First-principles data

Al4Ni2PtTa (R3m) by hybrid DFT (HSE06) -> conventional cell volume (hexagonal axes) 341.6 Å³, number of atoms in the cell 24
tantalum monosulfide (P6_3/mmc) by DFT (PBEsol) -> conventional cell volume 59.81 Å³, number of atoms in the cell 4
ZnSn6S7 (I-4m2) by DFT (LDA) -> conventional cell volume (Z = 2) 728.6 Å³, volume per atom 26.02 Å³
Bi2SrO6 (P-31m) by rev-vdW-DF2 -> conventional cell volume 146.2 Å³, number of formula units Z 1
MoHf3N4 (Pmm2) by DFT (PBEsol) -> conventional cell volume 87.74 Å³, number of atoms in the cell 8
Au4B (R-3m) by DFT (PBEsol) -> conventional cell volume (hexagonal axes, 30 atoms) 479.8 Å³, volume per atom 15.99 Å³
Hf4C (Pm-3m) by MACE-MPA-0 (machine-learned potential) -> conventional cell volume 93.92 Å³, number of formula units Z 1, volume per atom 18.78 Å³
Mg2Au3Bi (P4/mmm) by DFT (r2SCAN) -> conventional cell volume (Z = 1) 118.5 Å³
Ir5MnV4 (P4/mmm) by TPSS (remark: doubtful) -> conventional cell volume 136.6 Å³, number of atoms in the cell 10
Zn7FeGe4O16 (P-1) by PBE+U -> conventional cell volume 335.7 Å³, number of atoms in the cell 28, volume per atom 11.99 Å³
MoTa7 (Cmmm) by r2SCAN+rVV10 -> conventional cell volume (16 atoms) 280.8 Å³
Ga2EuSe4 (Fddd) by r2SCAN+D4 -> conventional cell volume (224 atoms) 5828 Å³, volume per atom 26.02 Å³
alpha′-InAg3 by BLYP -> conventional cell volume 83.45 Å³, number of formula units Z 1, volume per atom 20.86 Å³
Mg2CdN2 (P-3m1) by DFT (PBE) -> conventional cell volume (Z = 1) 64.97 Å³
Cu9Ca2Sr (R-3m) by MACE-MPA-0 (machine-learned potential) -> conventional cell volume (hexagonal axes) 610.2 Å³, number of atoms in the cell 36
NbW (Pm-3m) by DFT (PBEsol) -> conventional cell volume (2 atoms) 32.91 Å³